DFT results

We ran SevenNet-0 (machine-learned potential) on Zr3Hf2N5 (I4/mmm) and found that its cell volume V is 241.1 Å³ and its number of formula units Z is 2.
We ran mBEEF on SrAu4Sb (F-43m) and found that its cell volume V is 506.2 Å³ and its number of atoms in the cell is 24.
When Ir3RuSi8 (Cmmm) is calculated with PET-OMAD-S (machine-learned potential), the cell volume V is 362.2 Å³ and the number of atoms in the cell is 24.
When NaCuHfSeS2 (Cmcm) is calculated with r2SCAN, the cell volume V (Z = 4) is 489.6 Å³ and the volume per atom is 20.40 Å³.
We ran PBE on In5AsSb4 (P4/mmm) and found that its cell volume V is 274.1 Å³ and its number of atoms in the cell is 10.
We ran r2SCAN on GaSc7N8 (P4/mmm) and found that its cell volume V is 178.8 Å³, its number of formula units Z is 1 and its volume per atom is 11.17 Å³.
When SnGaCu (Fmmm) is calculated with HSE06, the cell volume V is 441.9 Å³, the number of atoms in the cell is 24 and the volume per atom is 18.41 Å³.
When Ga2InNi3 (P6/mmm) is calculated with r2SCAN, the cell volume V (Z = 1) is 88.62 Å³ and the volume per atom is 14.77 Å³.
When Cu2ZnO3 (F222) is calculated with r2SCAN, the cell volume V is 266.9 Å³, the number of atoms in the cell is 24 and the volume per atom is 11.12 Å³.
When Pt3Ti2ZrSi3 (P3m1) is calculated with HSE06, the cell volume V (Z = 1) is 156.3 Å³ and the volume per atom is 17.37 Å³.
When Co5Rh4Be3 (P4/mmm) is calculated with r2SCAN, the cell volume V is 132.7 Å³ and the number of atoms in the cell is 12.
We ran PBE+D3(BJ) on SnSbF (P-6m2) and found that its cell volume V (3 atoms) is 60.83 Å³ and its volume per atom is 20.28 Å³.
When Co4Y2Si3P (P4mm) is calculated with r2SCAN, the cell volume V is 142.6 Å³ and the number of formula units Z is 1.
We ran r2SCAN on Al3Mn2Mo4C3 (C2/c) and found that its cell volume V is 612.5 Å³, its number of formula units Z is 4 and its volume per atom is 12.76 Å³.
When rock-salt ZrN (Fm-3m) is calculated with PBE, the cell volume V is 98.11 Å³, the number of formula units Z is 4 and the volume per atom is 12.26 Å³.
When Mg2Zn2SSe3 (P3m1) is calculated with HSE06, the cell volume V (8 atoms) is 191.1 Å³.
When AuIrRh2Mg4 (R-3m) is calculated with PBEsol, the cell volume V (hexagonal axes, 24 atoms) is 361.9 Å³.
We ran MACE-MPA-0 (machine-learned potential) on MgAgBO3 (P6_3/mmc) and found that its cell volume V is 131.0 Å³, its number of atoms in the cell is 12 and its volume per atom is 10.91 Å³.
We ran HSE06+D3 on trigonal GST-225 and found that its cell volume V is 253.1 Å³ and its number of atoms in the cell is 9.
When CdGaInO4 (R3m) is calculated with MACE-MPA-0 (machine-learned potential), the cell volume V (hexagonal axes, Z = 3) is 279.4 Å³.
We ran PBE on Al3Ga3As2PSb3 (P31m) and found that its cell volume V (12 atoms) is 313.4 Å³.
We ran PET-OMat-S (machine-learned potential) on Ru6Ge2Si (P-62m) and found that its cell volume V (9 atoms) is 124.0 Å³.
When Ga2Zn3Cu6 (C2/m) is calculated with r2SCAN, the cell volume V (Z = 2) is 288.0 Å³.
When GaRu3Ge2 (P-6m2) is calculated with r2SCAN, the cell volume V is 99.79 Å³ and the number of atoms in the cell is 6.